compound & symmetry & system & functional & percentage ratio of third-order to harmonic forces under classical thermal sampling & percent 4-phonon contribution to τ⁻¹ of heat-carrying phonons & wave-like tunneling share of κL in percent \\
\hline
tetragonal B2AsP & P-4m2 & absolute temperature 300 K & r2SCAN meta-GGA & 10 & 4 & 0.00 \\
monoclinic Y2O(CN2)2 & C2/c & absolute temperature 600 K & r2SCAN meta-GGA & 21 & 12 & 22 \\
orthorhombic Ba2Ta2TeO10 & Pbca & absolute temperature 300 K & r2SCAN meta-GGA & 13 & 5 & 14 \\
monoclinic SrCo3(P2O7)2 & P2_1/c & absolute temperature 300 K & r²SCAN+U & 13 & 6 & 16 \\
rhombohedral CsMgH3 & R-3m & absolute temperature 300 K & r2SCAN meta-GGA & 22 & 9 & 4 \\
triclinic NbP2S6 & P1 & absolute temperature 300 K & r²SCAN+rVV10 & 17 & 6 & 2 \\
BaBiAsO6 & P312 & at 300 K & r2SCAN meta-GGA & 14 & 7 & 3 \\
orthorhombic copper tetraborate (CuB4O7) & Cmcm & absolute temperature 600 K & r2SCAN meta-GGA & 14 & 7 & 8 \\
tetragonal Ti3Pt4Bi2Sb2 & I-42m & absolute temperature 300 K & r2SCAN meta-GGA & 16 & 4 & 1 \\
Tm2O2S & P-3m1 & at 300 K & r2SCAN meta-GGA & 14 & 4 & 1 \\
tetragonal YbClF & P4/nmm & absolute temperature 600 K & r2SCAN meta-GGA & 26 & 15 & 11 \\
6H-A Ba3NiSb2O9 & - & absolute temperature 300 K & r²SCAN+U & 16 & 17 & 16 \\